Calculated properties

At the r²SCAN level, orthorhombic Sc2CoCuGa4 (Amm2) shows an average volume per atom of 16 Å^3/atom.
At the r2SCAN+rVV10 level, amorphous Si:H (69 at.% Si and 31 at.% H, density 1.891 g/cm³) (remark: a learned potential made the glass) shows a glass-limit thermal conductivity at 300 K from Cahill's formula of 0.97 W/(m·K), a high-T Cahill-Watson-Pohl minimum thermal conductivity of 1.1 W/(m·K), a longitudinal sound velocity of 6.21 km/s and a transverse sound velocity of 3.65 km/s.
According to N12, CaY2Pt3 (P4/mmm) (on the lattice of CaSc2Pt3) has a calculated band-gap energy of 0.0 eV.
At the GGA-PBEsol level, InAl2NAs2 (Imm2) (-0.75% biaxial strain in the (100) plane) (remark: without LO-TO splitting) shows a highest Γ-point phonon frequency of 721 cm⁻¹.
According to r2SCAN+rVV10, tetragonal SrLa2AlO (P4/mmm) has a strontium electric field gradient (V_zz) of -4.14 ×10²¹ V/m², a η_Q(Sr) of 0.00, a modulus of the strontium nuclear quadrupole coupling e²Qq/h of 30.5 MHz, a highest zero-field quadrupole resonance frequency of the Sr nuclei of 5.09 MHz, a lanthanum electric field gradient (V_zz) of -11.1 ×10²¹ V/m² and a η_Q(La) of 0.21.
According to r2SCAN+rVV10, tetragonal SrAl2Te4 (I422) has a stiffness matrix element C11 of 40.6 GPa, a stiffness matrix element C12 of 21.5 GPa, a stiffness matrix element C13 of 17.0 GPa, a stiffness matrix element C33 of 78.0 GPa, a stiffness matrix element C44 of 21.7 GPa and a stiffness matrix element C66 of 18.1 GPa.
According to r²SCAN, EuIn4 (C2/m) has an E_f of -0.4 eV/atom.
According to HSE06, AuIn3O6 (C2/m) has an average volume per atom of 13 Å^3/atom.